First-principles data

r²SCAN gives Ra$_3$AlN$_3$ in P6$_3$/m (temperature: 300) a Γ$_{4ph}$/Γ$_{total}$ of heat-carrying phonons at 300 K (r2SCAN, BTE) of 7.2 % and a phonon mean-free-path at a normalised accumulated thermal conductivity of 0.5 at 300 K (Peierls–Boltzmann equation, r²SCAN) of 28.3 nm.